First-principles data

orthorhombic GeHf2O6 [C222] by DFT (PBE) => electron effective mass 0.63 electron masses